Computed values

1. Cr2NiRh6 (C2/m): DFT (r2SCAN) Cr 3d partial density of states at the Fermi level per eV per Cr atom 0.86, Ni 3d partial density of states at the Fermi level per eV per Ni atom 1.03, Rh 4d partial density of states at the Fermi level per eV per Rh atom 0.81
2. Ca2Ni4PtAs3 (#115): DFT (r2SCAN) density 7.56 g/cm³
3. cubic Y2O3 (Ia-3), Ge on Y's site: hybrid DFT (HSE06) (remark: some electrons of Ge_Y(-3) may be the host's own) net spin magnetic moment ms at defect charge -3 0 μ_B
4. HfZrIr (#62): DFT (r2SCAN) volume 20.2 A^3/atom
5. Ti3VPd (#46): DFT (r2SCAN) ΔEf -0.21 eV atom⁻¹
6. ordered In0.5Al0.5Sb (#160): r²SCAN+SOC (remark: The undoped crystal's own electrons and holes change the coefficient by 10 μV/K or more up to 10¹⁸ per cm³ at 900 K, and the second set's often at heavier doping and lower temperature too. Those values hang on the gap, and on giving electrons and holes the same relaxation time. r2SCAN usually makes a gap too narrow. HSE06 gives these bands a gap of 0.91 eV) σa/τ (undoped, 600 K) 0.0032 ×10¹⁸ per Ω m s, σa/τ (undoped, 900 K) 0.074 ×10¹⁸ per Ω m s, intrinsic c-axis conductivity per unit relaxation time (σc/τ) at T = 600 K 0.0023 ×10¹⁸ per Ω m s, intrinsic c-axis conductivity per unit relaxation time (σc/τ) at T = 900 K 0.055 ×10¹⁸ per Ω m s
7. Al3O3N (R-3m), Al on N's site, in the growth that favours it most: r²SCAN with HSE06 band edges defect formation energy of the +4 charge state for EF at the valence band edge -5.08 eV, defect formation energy of the +1 charge state for EF at the valence band edge 5.84 eV, defect formation energy of the 0 charge state for EF at the valence band edge 10.43 eV, defect formation energy of the -1 charge state for EF at the valence band edge 15.18 eV
8. ScZr4Ru (#12): DFT (r2SCAN) NN Zr–Ru separation 2.62 Å, NN Sc–Ru separation 3.03 Å
9. TiTa2W3 (#123): DFT (PBEsol) wavenumber of the lowest-lying optical phonon at the Brillouin zone centre (negative if imaginary) 65.15 1/cm, basal-plane ρe-ph at 300 K 10.66 μΩ·cm, phonon-induced electrical resistivity in the c direction at 300 K 12.89 μΩ·cm, λe-ph 0.632, electron MFP at 300 K 5.788 nm
10. Y2CuGa (#225): OFR2 ΔEf -0.45 eV atom⁻¹
11. AlGe2Si2As(10-11) (#156): DFT (r2SCAN) (remark: may be polar) γ_surf 1.23 J m-2
12. FeSiB(130) (#63): DFT (r2SCAN) γ_surf 0.78 J m-2
13. SrZnO2(001) with a Sm2O2Te(101) overlayer, fit 2: r²SCAN+rVV10 work of separation 1.17 J m-2, shortest nearest-neighbour distance across the interface 2.31 Å, interface dipole Δ -1.49 eV
14. SrZn2(AsO4)2 (P21/c), Li on Zn's site, site 4e at 0.43 0.07 0.72, in the growth that favours it most: r²SCAN with HSE06 band edges (remark: further charges may be stable) defect formation energy of the +1 charge state for EF at the valence band edge 1.47 eV, defect formation energy of the 0 charge state for EF at the valence band edge 1.58 eV, defect formation energy of the -1 charge state for EF at the valence band edge 3.43 eV
15. CdInPS (#160), substitutional Cr on the In site (Cr_In): r²SCAN+rVV10, against HSE06's band edges donor depth below Ec 0.87 eV, EA − EV 1.30 eV, deepest defect energy level (above the VBM or below the CBM, whichever is closer) 0.71 eV, defect PL peak position 0.59 eV, classical energy barrier to non-radiative capture at the defect 0.31 eV
16. AlMoSiO5 (#26): DFT (r2SCAN) ΔEf -2.67 eV atom⁻¹